First-principles data

When Li4V3(CO3)6 (P-1, no. 2) is calculated with r²SCAN+U, the intraband plasma frequency is 0.24 eV, the square root of the mean-square Fermi velocity is 0.39 ×10⁵ m/s, the ρ_0λ product is 404 ×10⁻¹⁶ Ω m², the ω_p,min is 0.10 eV, the ω_p,max is 0.36 eV and the resistivity–mean free path product along the best axis is 204 ×10⁻¹⁶ Ω m².
We ran r2SCAN on ordered Ba0.5Sr0.5Pd2In (P-6m2, no. 187) and found that its intraband plasma frequency is 5.09 eV, its square root of the mean-square Fermi velocity is 6.97 ×10⁵ m/s, its ρ_0λ product is 14.0 ×10⁻¹⁶ Ω m², its ω_p,min is 2.86 eV, its ω_p,max is 5.89 eV and its resistivity–mean free path product along the best axis is 10.8 ×10⁻¹⁶ Ω m².
We ran r²SCAN+rVV10 on LiEuSb (Pnma, no. 62) and found that its intraband plasma frequency is 0.88 eV, its square root of the mean-square Fermi velocity is 2.45 ×10⁵ m/s, its ρ_0λ product is 166 ×10⁻¹⁶ Ω m², its ω_p,min is 0.79 eV, its ω_p,max is 0.94 eV and its resistivity–mean free path product along the best axis is 153 ×10⁻¹⁶ Ω m².
We ran r2SCAN on Ba2Cu2Zn3 (C2/m, no. 12) and found that its intraband plasma frequency is 3.83 eV, its square root of the mean-square Fermi velocity is 4.71 ×10⁵ m/s, its ρ_0λ product is 17.5 ×10⁻¹⁶ Ω m², its ω_p,min is 3.19 eV, its ω_p,max is 4.60 eV and its resistivity–mean free path product along the best axis is 12.8 ×10⁻¹⁶ Ω m².
We ran r2SCAN on CaTaVIr2 (I-4m2, no. 119) and found that its intraband plasma frequency is 3.24 eV, its square root of the mean-square Fermi velocity is 3.36 ×10⁵ m/s, its ρ_0λ product is 17.1 ×10⁻¹⁶ Ω m², its ω_p,min is 3.23 eV, its ω_p,max is 3.26 eV and its resistivity–mean free path product along the best axis is 14.5 ×10⁻¹⁶ Ω m².
We ran r2SCAN on ordered CuGa1.5Al0.5 (P-4m2, no. 115) and found that its intraband plasma frequency is 8.21 eV, its square root of the mean-square Fermi velocity is 11.9 ×10⁵ m/s, its ρ_0λ product is 9.13 ×10⁻¹⁶ Ω m², its ω_p,min is 7.86 eV, its ω_p,max is 8.39 eV and its resistivity–mean free path product along the best axis is 8.75 ×10⁻¹⁶ Ω m².
We ran r2SCAN on HfIrPdGa (I-4m2, no. 119) and found that its intraband plasma frequency is 1.71 eV, its square root of the mean-square Fermi velocity is 3.39 ×10⁵ m/s, its ρ_0λ product is 65.3 ×10⁻¹⁶ Ω m², its ω_p,min is 1.61 eV, its ω_p,max is 1.88 eV and its resistivity–mean free path product along the best axis is 47.3 ×10⁻¹⁶ Ω m².
When Sr3AgGa (Cmcm) is calculated with r²SCAN+rVV10, the intraband plasma frequency is 3.00 eV, the square root of the mean-square Fermi velocity is 3.95 ×10⁵ m/s, the ρ_0λ product is 24.5 ×10⁻¹⁶ Ω m², the ω_p,min is 2.78 eV, the ω_p,max is 3.20 eV and the resistivity–mean free path product along the best axis is 21.4 ×10⁻¹⁶ Ω m².
We ran r2SCAN on LaPtGeO (P4/nmm, no. 129) and found that its intraband plasma frequency is 4.22 eV, its square root of the mean-square Fermi velocity is 6.66 ×10⁵ m/s, its ρ_0λ product is 18.4 ×10⁻¹⁶ Ω m², its ω_p,min is 0.43 eV, its ω_p,max is 5.15 eV and its resistivity–mean free path product along the best axis is 12.3 ×10⁻¹⁶ Ω m².
When Y3Mg3PtAu2 (P-62m, no. 189) is calculated with r2SCAN, the intraband plasma frequency is 3.76 eV, the square root of the mean-square Fermi velocity is 3.76 ×10⁵ m/s, the ρ_0λ product is 15.0 ×10⁻¹⁶ Ω m², the ω_p,min is 3.04 eV, the ω_p,max is 4.90 eV and the resistivity–mean free path product along the best axis is 9.05 ×10⁻¹⁶ Ω m².
When MoPd14Cu (P4/mmm) is calculated with r2SCAN, the intraband plasma frequency is 3.49 eV, the square root of the mean-square Fermi velocity is 2.70 ×10⁵ m/s, the ρ_0λ product is 13.2 ×10⁻¹⁶ Ω m², the ω_p,min is 2.81 eV, the ω_p,max is 3.78 eV and the resistivity–mean free path product along the best axis is 12.0 ×10⁻¹⁶ Ω m².
We ran r2SCAN on Ca5Au3 (P6_3/mcm, no. 193) and found that its intraband plasma frequency is 3.14 eV, its square root of the mean-square Fermi velocity is 4.10 ×10⁵ m/s, its ρ_0λ product is 23.3 ×10⁻¹⁶ Ω m², its ω_p,min is 2.98 eV, its ω_p,max is 3.45 eV and its resistivity–mean free path product along the best axis is 18.6 ×10⁻¹⁶ Ω m².
We ran r2SCAN on SrMgPd (P4/nmm, no. 129) and found that its intraband plasma frequency is 3.66 eV, its square root of the mean-square Fermi velocity is 6.06 ×10⁵ m/s, its ρ_0λ product is 23.8 ×10⁻¹⁶ Ω m², its ω_p,min is 2.40 eV, its ω_p,max is 4.15 eV and its resistivity–mean free path product along the best axis is 19.6 ×10⁻¹⁶ Ω m².
When Sr8Ga2Al (C2/m) is calculated with r2SCAN, the intraband plasma frequency is 1.22 eV, the square root of the mean-square Fermi velocity is 2.75 ×10⁵ m/s, the ρ_0λ product is 99.0 ×10⁻¹⁶ Ω m², the ω_p,min is 0.85 eV, the ω_p,max is 1.48 eV and the resistivity–mean free path product along the best axis is 67.7 ×10⁻¹⁶ Ω m².
We ran r2SCAN on MnCu4Zn7 (P-1, no. 2) and found that its intraband plasma frequency is 4.39 eV, its square root of the mean-square Fermi velocity is 6.09 ×10⁵ m/s, its ρ_0λ product is 16.8 ×10⁻¹⁶ Ω m², its ω_p,min is 3.88 eV, its ω_p,max is 4.79 eV and its resistivity–mean free path product along the best axis is 14.9 ×10⁻¹⁶ Ω m².
We ran r2SCAN on Ca2Zn2In (Immm, no. 71) and found that its intraband plasma frequency is 4.54 eV, its square root of the mean-square Fermi velocity is 6.56 ×10⁵ m/s, its ρ_0λ product is 16.6 ×10⁻¹⁶ Ω m², its ω_p,min is 4.29 eV, its ω_p,max is 4.71 eV and its resistivity–mean free path product along the best axis is 16.0 ×10⁻¹⁶ Ω m².
When CaMn2Si2 (I4/mmm) is calculated with r2SCAN, the intraband plasma frequency is 1.74 eV, the square root of the mean-square Fermi velocity is 2.51 ×10⁵ m/s, the ρ_0λ product is 42.4 ×10⁻¹⁶ Ω m², the ω_p,min is 1.73 eV, the ω_p,max is 1.78 eV and the resistivity–mean free path product along the best axis is 40.3 ×10⁻¹⁶ Ω m².
When Ti2Ta2Ir (I4/mmm, no. 139) is calculated with r2SCAN, the intraband plasma frequency is 5.26 eV, the square root of the mean-square Fermi velocity is 4.43 ×10⁵ m/s, the ρ_0λ product is 8.27 ×10⁻¹⁶ Ω m², the ω_p,min is 2.53 eV, the ω_p,max is 6.19 eV and the resistivity–mean free path product along the best axis is 6.04 ×10⁻¹⁶ Ω m².
We ran r2SCAN on Mn2FePt (I-4m2) and found that its intraband plasma frequency is 4.47 eV, its square root of the mean-square Fermi velocity is 4.48 ×10⁵ m/s, its ρ_0λ product is 12.4 ×10⁻¹⁶ Ω m², its ω_p,min is 4.15 eV, its ω_p,max is 5.04 eV and its resistivity–mean free path product along the best axis is 9.75 ×10⁻¹⁶ Ω m².
We ran r2SCAN on Sc5Co2Al4 (Pbam, no. 55) and found that its intraband plasma frequency is 2.65 eV, its square root of the mean-square Fermi velocity is 3.30 ×10⁵ m/s, its ρ_0λ product is 24.4 ×10⁻¹⁶ Ω m², its ω_p,min is 1.68 eV, its ω_p,max is 3.55 eV and its resistivity–mean free path product along the best axis is 15.1 ×10⁻¹⁶ Ω m².
When GdMo4C4 (I4/m) is calculated with r2SCAN, the intraband plasma frequency is 3.36 eV, the square root of the mean-square Fermi velocity is 3.28 ×10⁵ m/s, the ρ_0λ product is 15.4 ×10⁻¹⁶ Ω m², the ω_p,min is 2.98 eV, the ω_p,max is 4.02 eV and the resistivity–mean free path product along the best axis is 11.4 ×10⁻¹⁶ Ω m².
We ran r2SCAN on Li5ThO5 (C2/m) and found that its intraband plasma frequency is 1.49 eV, its square root of the mean-square Fermi velocity is 2.08 ×10⁵ m/s, its ρ_0λ product is 59.3 ×10⁻¹⁶ Ω m², its ω_p,min is 0.60 eV, its ω_p,max is 2.33 eV and its resistivity–mean free path product along the best axis is 32.2 ×10⁻¹⁶ Ω m².
When RuV4S8 (P6_3/mmc, no. 194) is calculated with r2SCAN, the intraband plasma frequency is 1.21 eV, the square root of the mean-square Fermi velocity is 1.98 ×10⁵ m/s, the ρ_0λ product is 71.1 ×10⁻¹⁶ Ω m², the ω_p,min is 0.93 eV, the ω_p,max is 1.63 eV and the resistivity–mean free path product along the best axis is 45.8 ×10⁻¹⁶ Ω m².
When Ca3Pd2Pt7 (R-3m, no. 166) is calculated with r2SCAN, the intraband plasma frequency is 3.78 eV, the square root of the mean-square Fermi velocity is 4.60 ×10⁵ m/s, the ρ_0λ product is 17.3 ×10⁻¹⁶ Ω m², the ω_p,min is 1.95 eV, the ω_p,max is 4.42 eV and the resistivity–mean free path product along the best axis is 13.0 ×10⁻¹⁶ Ω m².